First-principles data

With r2SCAN meta-GGA, we obtain for praseodymium nickel antimonide (PrNi₂Sb₂) (I4/mmm) a 5d orbital population per Pr atom (occupied states) of 2.4, a barycentre of the filled part of the Pr 5d band referenced to the Fermi energy of -2.58 eV, a 3d orbital population per Ni atom (occupied states) of 9.0, a barycentre of the filled part of the Ni 3d band referenced to the Fermi energy of -1.95 eV, a 5s orbital population per Sb atom (occupied states) of 1.6 and a barycentre of the filled part of the Sb 5s band referenced to the Fermi energy of -10.51 eV.

Calculations on C₁₅H₁₃N₃O₄ (P2₁) with r²SCAN+rVV10 yield a 2p orbital population per C atom (occupied states) of 2.7, a DOS-weighted average of E − E_VBM over occupied C 2p states of -5.07 eV, a 1s orbital population per H atom (occupied states) of 0.7, a DOS-weighted average of E − E_VBM over occupied H 1s states of -6.00 eV, a 2p orbital population per O atom (occupied states) of 4.4 and a DOS-weighted average of E − E_VBM over occupied O 2p states of -3.94 eV.

Calculations on Ba2MnSnSe5 (Cmc21) with r²SCAN+rVV10 yield a 5p orbital population per Ba atom (occupied states) of 6.0, a barycentre of the filled part of the Ba 5p band referenced to the Fermi energy of -13.20 eV, a 3d orbital population per Mn atom (occupied states) of 5.3, a barycentre of the filled part of the Mn 3d band referenced to the Fermi energy of -3.29 eV, a 5s orbital population per Sn atom (occupied states) of 1.3 and a barycentre of the filled part of the Sn 5s band referenced to the Fermi energy of -8.99 eV.

Calculations on ordered Ga₀.₇₅Al₀.₂₅ (Cmmm) with r2SCAN meta-GGA yield a 4s orbital population per Ga atom (occupied states) of 1.2, a barycentre of the filled part of the Ga 4s band referenced to the Fermi energy of -5.37 eV, a 4p orbital population per Ga atom (occupied states) of 1.9, a barycentre of the filled part of the Ga 4p band referenced to the Fermi energy of -4.59 eV, a 3p orbital population per Al atom (occupied states) of 1.8 and a barycentre of the filled part of the Al 3p band referenced to the Fermi energy of -4.89 eV.

With r2SCAN meta-GGA, we obtain for intermetallic Hf₂Al₃ (Fdd2) a 5d orbital population per Hf atom (occupied states) of 3.2, a barycentre of the filled part of the Hf 5d band referenced to the Fermi energy of -1.73 eV, a 3p orbital population per Al atom (occupied states) of 2.2 and a barycentre of the filled part of the Al 3p band referenced to the Fermi energy of -3.14 eV.

With r²SCAN+U, we obtain for nickel osmium fluoride (NiOsF₆) (R3̄) a 3d orbital population per Ni atom (occupied states) of 8.1, a DOS-weighted average of E − E_VBM over occupied Ni 3d states of -4.19 eV, a 5d orbital population per Os atom (occupied states) of 5.4, a DOS-weighted average of E − E_VBM over occupied Os 5d states of -3.94 eV, a 2p orbital population per F atom (occupied states) of 5.6 and a DOS-weighted average of E − E_VBM over occupied F 2p states of -5.93 eV.

With r²SCAN+rVV10, we obtain for intermetallic Sr₂MgAg₃Bi₄ (P4̄m2) a 4d orbital population per Ag atom (occupied states) of 9.9, a barycentre of the filled part of the Ag 4d band referenced to the Fermi energy of -5.35 eV, a 6s orbital population per Bi atom (occupied states) of 1.9, a barycentre of the filled part of the Bi 6s band referenced to the Fermi energy of -11.40 eV, a 6p orbital population per Bi atom (occupied states) of 4.2 and a barycentre of the filled part of the Bi 6p band referenced to the Fermi energy of -2.99 eV.

With r²SCAN+rVV10, we obtain for magnesium iodide (MgI₂) (R3̄m) a 5p orbital population per I atom (occupied states) of 5.6 and a DOS-weighted average of E − E_VBM over occupied I 5p states of -1.52 eV.

Calculations on C₁₄H₁₅NO₄ (C2/c) with r²SCAN+rVV10 yield a 2p orbital population per N atom (occupied states) of 4.2 and a DOS-weighted average of E − E_VBM over occupied N 2p states of -7.01 eV.

Calculations on Y4Ni3MnO12 (P-1) with r²SCAN+U yield a 2p orbital population per O atom (occupied states) of 5.0 and a DOS-weighted average of E − E_VBM over occupied O 2p states of -2.81 eV.

With r2SCAN meta-GGA, we obtain for intermetallic CsRbCdSn (P2₁/m) a 5p orbital population per Cs atom (occupied states) of 6.0, a DOS-weighted average of E − E_VBM over occupied Cs 5p states of -10.14 eV, a 4p orbital population per Rb atom (occupied states) of 6.0, a DOS-weighted average of E − E_VBM over occupied Rb 4p states of -12.60 eV, a 4d orbital population per Cd atom (occupied states) of 10 and a DOS-weighted average of E − E_VBM over occupied Cd 4d states of -8.81 eV.

Calculations on HfZrMo4 (F-43m) with r2SCAN meta-GGA yield a 5d orbital population per Hf atom (occupied states) of 2.8, a barycentre of the filled part of the Hf 5d band referenced to the Fermi energy of -1.72 eV, a 4d orbital population per Zr atom (occupied states) of 2.9, a barycentre of the filled part of the Zr 4d band referenced to the Fermi energy of -1.70 eV, a 4d orbital population per Mo atom (occupied states) of 5.2 and a barycentre of the filled part of the Mo 4d band referenced to the Fermi energy of -2.30 eV.

Calculations on lanthanum nickel zinc antimonide (La₂Ni₄ZnSb₃) (P4̄m2) with r2SCAN meta-GGA yield a 3d orbital population per Zn atom (occupied states) of 10, a barycentre of the filled part of the Zn 3d band referenced to the Fermi energy of -7.35 eV, a 5s orbital population per Sb atom (occupied states) of 1.5, a barycentre of the filled part of the Sb 5s band referenced to the Fermi energy of -10.18 eV, a 5p orbital population per Sb atom (occupied states) of 3.7 and a barycentre of the filled part of the Sb 5p band referenced to the Fermi energy of -3.65 eV.

Calculations on intermetallic Rb₂K₃InPb₈ (R3̄m) with r2SCAN meta-GGA yield a 5p orbital population per In atom (occupied states) of 2.0, a DOS-weighted average of E − E_VBM over occupied In 5p states of -3.38 eV, a 6s orbital population per Pb atom (occupied states) of 1.7, a DOS-weighted average of E − E_VBM over occupied Pb 6s states of -8.34 eV, a 6p orbital population per Pb atom (occupied states) of 2.6 and a DOS-weighted average of E − E_VBM over occupied Pb 6p states of -2.00 eV.

Calculations on BiFeSe (P21/c) with r2SCAN meta-GGA yield a 6s orbital population per Bi atom (occupied states) of 1.9, a barycentre of the filled part of the Bi 6s band referenced to the Fermi energy of -11.23 eV, a 6p orbital population per Bi atom (occupied states) of 3.1, a barycentre of the filled part of the Bi 6p band referenced to the Fermi energy of -3.24 eV, a 3d orbital population per Fe atom (occupied states) of 6.7 and a barycentre of the filled part of the Fe 3d band referenced to the Fermi energy of -2.93 eV.

Calculations on holmium copper arsenide (HoCuAs₂) (P4/nmm) with r2SCAN meta-GGA yield a 5d orbital population per Ho atom (occupied states) of 2.2, a 3d orbital population per Cu atom (occupied states) of 9.7, a barycentre of the filled part of the Cu 3d band referenced to the Fermi energy of -3.04 eV, a 4s orbital population per As atom (occupied states) of 1.6, a barycentre of the filled part of the As 4s band referenced to the Fermi energy of -11.12 eV and a 4p orbital population per As atom (occupied states) of 3.7.

With r2SCAN meta-GGA, we obtain for HfTl₂Te₃O₁₂ (R3̄m) a 5s orbital population per Te atom (occupied states) of 0.7, a DOS-weighted average of E − E_VBM over occupied Te 5s states of -9.71 eV, a 5p orbital population per Te atom (occupied states) of 1.2, a DOS-weighted average of E − E_VBM over occupied Te 5p states of -5.61 eV, a 2p orbital population per O atom (occupied states) of 5.0 and a DOS-weighted average of E − E_VBM over occupied O 2p states of -2.24 eV.

Calculations on titanium indium sulfide (Ti₆In₂S) (P6̄2m) with r2SCAN meta-GGA yield a 3p orbital population per S atom (occupied states) of 4.5 and a barycentre of the filled part of the S 3p band referenced to the Fermi energy of -6.38 eV.

With r2SCAN meta-GGA, we obtain for intermetallic La₃CoIn (P6₃/mmc) a 5d orbital population per La atom (occupied states) of 2.3, a barycentre of the filled part of the La 5d band referenced to the Fermi energy of -1.72 eV, a 4f orbital population per La atom (occupied states) of 0.2, a barycentre of the filled part of the La 4f band referenced to the Fermi energy of -1.37 eV, a 3d orbital population per Co atom (occupied states) of 7.9 and a barycentre of the filled part of the Co 3d band referenced to the Fermi energy of -1.96 eV.

With r2SCAN meta-GGA, we obtain for ordered Hf₀.₇₅Ti₀.₂₅ (P6₃/mmc) a 5d orbital population per Hf atom (occupied states) of 3.1, a barycentre of the filled part of the Hf 5d band referenced to the Fermi energy of -1.77 eV, a 3d orbital population per Ti atom (occupied states) of 2.8 and a barycentre of the filled part of the Ti 3d band referenced to the Fermi energy of -1.41 eV.

With r2SCAN meta-GGA, we obtain for Li4TlBiO6 (C2) a 6s orbital population per Tl atom (occupied states) of 0.8, a DOS-weighted average of E − E_VBM over occupied Tl 6s states of -5.24 eV, a 6p orbital population per Tl atom (occupied states) of 0.7, a DOS-weighted average of E − E_VBM over occupied Tl 6p states of -2.74 eV, a 6s orbital population per Bi atom (occupied states) of 1.0 and a DOS-weighted average of E − E_VBM over occupied Bi 6s states of -8.19 eV.

With r2SCAN meta-GGA, we obtain for scandium cobalt gold carbide (Sc₂CoAuC) (P4/mmm) a 2p orbital population per C atom (occupied states) of 3.6 and a barycentre of the filled part of the C 2p band referenced to the Fermi energy of -3.80 eV.

With r2SCAN meta-GGA, we obtain for Ti2Ru5AlB2 (P4/mbm) a 3d orbital population per Ti atom (occupied states) of 2.7, a barycentre of the filled part of the Ti 3d band referenced to the Fermi energy of -1.99 eV, a 4d orbital population per Ru atom (occupied states) of 7.3, a barycentre of the filled part of the Ru 4d band referenced to the Fermi energy of -2.65 eV, a 3p orbital population per Al atom (occupied states) of 2.2 and a barycentre of the filled part of the Al 3p band referenced to the Fermi energy of -3.24 eV.

With r2SCAN meta-GGA, we obtain for platinum germanide (Pt₃Ge₄) (C2/m) a 5d orbital population per Pt atom (occupied states) of 8.9, a barycentre of the filled part of the Pt 5d band referenced to the Fermi energy of -4.06 eV, a 4s orbital population per Ge atom (occupied states) of 1.5, a barycentre of the filled part of the Ge 4s band referenced to the Fermi energy of -8.67 eV, a 4p orbital population per Ge atom (occupied states) of 2.6 and a barycentre of the filled part of the Ge 4p band referenced to the Fermi energy of -3.97 eV.

Calculations on CsTaAs₂O₈ (C2/m) with r2SCAN meta-GGA yield a 5p orbital population per Cs atom (occupied states) of 6.0, a DOS-weighted average of E − E_VBM over occupied Cs 5p states of -5.12 eV, a 5d orbital population per Ta atom (occupied states) of 2.3, a DOS-weighted average of E − E_VBM over occupied Ta 5d states of -4.14 eV, a 4s orbital population per As atom (occupied states) of 0.5 and a DOS-weighted average of E − E_VBM over occupied As 4s states of -8.45 eV.

Calculations on C13H14FNO7S (P21) with r²SCAN+rVV10 yield a 2p orbital population per N atom (occupied states) of 3.9, a DOS-weighted average of E − E_VBM over occupied N 2p states of -7.64 eV, a 3p orbital population per S atom (occupied states) of 1.5, a DOS-weighted average of E − E_VBM over occupied S 3p states of -6.95 eV, a 2p orbital population per F atom (occupied states) of 5.3 and a DOS-weighted average of E − E_VBM over occupied F 2p states of -5.55 eV.

With r²SCAN+rVV10, we obtain for EuOBr (P4/nmm) a 4p orbital population per Br atom (occupied states) of 5.3 and a barycentre of the filled part of the Br 4p band referenced to the Fermi energy of -1.80 eV.

With r2SCAN meta-GGA, we obtain for Rh₆MgGe₃P (P6̄m2) a 4d orbital population per Rh atom (occupied states) of 8.4, a barycentre of the filled part of the Rh 4d band referenced to the Fermi energy of -2.79 eV, a 4s orbital population per Ge atom (occupied states) of 1.4, a barycentre of the filled part of the Ge 4s band referenced to the Fermi energy of -9.42 eV, a 4p orbital population per Ge atom (occupied states) of 2.8 and a barycentre of the filled part of the Ge 4p band referenced to the Fermi energy of -4.04 eV.

With r²SCAN+rVV10, we obtain for C6H18N2O6P2 (P21/c) a 2p orbital population per O atom (occupied states) of 5.0, a DOS-weighted average of E − E_VBM over occupied O 2p states of -2.19 eV, a 2p orbital population per N atom (occupied states) of 3.2 and a DOS-weighted average of E − E_VBM over occupied N 2p states of -6.30 eV.

With r2SCAN meta-GGA, we obtain for AcHg2Al2 (P4/nmm) a 3p orbital population per Al atom (occupied states) of 2.6 and a barycentre of the filled part of the Al 3p band referenced to the Fermi energy of -3.18 eV.

With r²SCAN+rVV10, we obtain for rubidium sodium indium iodide (RbNaIn₂I₈) (P3̄) a 4p orbital population per Rb atom (occupied states) of 6.0, a DOS-weighted average of E − E_VBM over occupied Rb 4p states of -10.31 eV, a 5s orbital population per In atom (occupied states) of 1.0, a DOS-weighted average of E − E_VBM over occupied In 5s states of -5.60 eV, a 5p orbital population per In atom (occupied states) of 1.6 and a 5p orbital population per I atom (occupied states) of 5.3.

Calculations on intermetallic Sc₆Ir₅Ga (Immm) with r2SCAN meta-GGA yield a 3d orbital population per Sc atom (occupied states) of 1.9, a barycentre of the filled part of the Sc 3d band referenced to the Fermi energy of -2.79 eV, a 5d orbital population per Ir atom (occupied states) of 8.1, a barycentre of the filled part of the Ir 5d band referenced to the Fermi energy of -3.03 eV, a 4s orbital population per Ga atom (occupied states) of 1.3 and a barycentre of the filled part of the Ga 4s band referenced to the Fermi energy of -7.00 eV.